Task: estimate the r2SCAN result for antifluorite Mg₂C.
Answer: unit cell volume (Z = 4) 159.4 Å³

Q: What does r2SCAN give for CaHf(BO₃)₂ (space group P6₃/m)?
A: The unit cell volume (20 atoms) is 227.8 Å³ and the volume per atom is 11.39 Å³.

Q: What does AM05 give for CdCl2-type NiCl₂ (remark: it relaxed far from the starting structure)?
A: The unit cell volume (hexagonal axes, 9 atoms) is 281.0 Å³ and the volume per atom is 31.22 Å³.

Task: estimate the r2SCAN result for Ti₆CrBi₂ (space group P6̄2m).
Answer: unit cell volume 169.2 Å³, number of formula units Z 1 and volume per atom 18.80 Å³

Task: estimate the PET-OMATPES (a learned potential that was trained on r2SCAN), at its own relaxed structure and not DFT's result for Cu3Au-type CrPt₃.
Answer: unit cell volume 59.16 Å³ and number of formula units Z 1

Task: estimate the r2SCAN+rVV10 result for CdPbSe₂ (space group P4mm).
Answer: unit cell volume 110.6 Å³, number of atoms in the cell 4 and volume per atom 27.64 Å³

Task: estimate the PBE result for NaMn₂F₇ (space group C2/c).
Answer: unit cell volume (40 atoms) 603.2 Å³

Q: What does PBEsol give for HfTiGe₂Si₂ (space group F222)?
A: The unit cell volume (24 atoms) is 375.0 Å³.

Task: estimate the PBEsol result for ZrNbB₄ (space group Immm).
Answer: unit cell volume (12 atoms) 114.6 Å³ and volume per atom 9.554 Å³

Task: estimate the r2SCAN result for LaIr₂Ga₃ (space group P6/mmm).
Answer: unit cell volume 108.5 Å³ and number of formula units Z 1

Q: What does SevenNet-l3i5 (machine-learned potential) give for RbO (space group Immm)?
A: The unit cell volume is 186.9 Å³ and the number of atoms in the cell is 8.

Task: estimate the HSE06+D3 result for CuAlGe2P4 (space group I-42m).
Answer: unit cell volume (Z = 2) 300.8 Å³

Task: estimate the r2SCAN result for TaTc₃ (space group Fm3̄m).
Answer: unit cell volume 242.6 Å³, number of atoms in the cell 16 and volume per atom 15.16 Å³

Q: What does r2SCAN+rVV10 give for CrCl₂ (space group P2₁)?
A: The unit cell volume is 134.7 Å³, the number of atoms in the cell is 6 and the volume per atom is 22.44 Å³.

Q: What does PBEsol give for ScTlGeI₆ (space group P312)?
A: The unit cell volume is 356.1 Å³ and the number of atoms in the cell is 9.

Task: estimate the PBEsol result for ZrRu2N (space group P4/nmm).
Answer: unit cell volume (Z = 2) 103.4 Å³ and volume per atom 12.92 Å³

Task: estimate the PBEsol result for BaSnNCl (space group R3m).
Answer: unit cell volume (hexagonal axes, Z = 3) 288.5 Å³ and volume per atom 24.04 Å³

Q: What does AM05 give for Mn₂FeCoAl₈ (space group I4/mmm)?
A: The unit cell volume (Z = 2) is 305.7 Å³.

Task: estimate the r2SCAN result for ScGaAl₂N₄ (space group Cm).
Answer: unit cell volume 186.4 Å³, number of atoms in the cell 16 and volume per atom 11.65 Å³

Task: estimate the PBEsol result for GaB₂Al₃P₆ (space group P31m).
Answer: unit cell volume 205.1 Å³ and number of formula units Z 1

Q: What does r2SCAN+rVV10 give for CsGaSbBr₇ (space group P2₁/m)?
A: The unit cell volume (Z = 2) is 698.2 Å³.

Task: estimate the optB88-vdW result for NbS (space group P6̄m2).
Answer: unit cell volume 31.86 Å³, number of formula units Z 1 and volume per atom 15.93 Å³

Q: What does r2SCAN give for Sr₃Ta₂O₈ (space group I4₁/a)?
A: The unit cell volume is 1506 Å³ and the number of formula units Z is 8.

Task: estimate the PET-MAD-S 1.6 (machine-learned potential) result for CaHfTe₃ (space group Pnma).
Answer: unit cell volume 620.3 Å³ and number of atoms in the cell 20

Q: What does LDA give for TaP (space group P6̄m2)?
A: The unit cell volume (2 atoms) is 30.45 Å³ and the volume per atom is 15.22 Å³.

Q: What does r2SCAN+rVV10 give for Ac2Ni2Br (space group P-6m2)?
A: The unit cell volume is 132.2 Å³, the number of formula units Z is 1 and the volume per atom is 26.44 Å³.

Task: estimate the r2SCAN result for β-BeO.
Answer: unit cell volume (8 atoms) 57.12 Å³

Q: What does r2SCAN give for CSi₃ (space group Pmmn)?
A: The unit cell volume (Z = 2) is 118.4 Å³ and the volume per atom is 14.80 Å³.

Q: What does WC give for CuInS2 (space group R3m)?
A: The unit cell volume (hexagonal axes) is 253.0 Å³ and the number of formula units Z is 3.

Q: What does LDA give for BaSc₂F₈ (space group Fm3̄m)?
A: The unit cell volume is 1107 Å³ and the number of atoms in the cell is 44.

Task: estimate the WC result for ReFePt (space group P3m1) (remark: not the ground state).
Answer: unit cell volume 40.82 Å³, number of atoms in the cell 3 and volume per atom 13.61 Å³

Task: estimate the r2SCAN result for BaSr₂Pb₃Se₄S₂ (space group C2).
Answer: unit cell volume (Z = 2) 726.0 Å³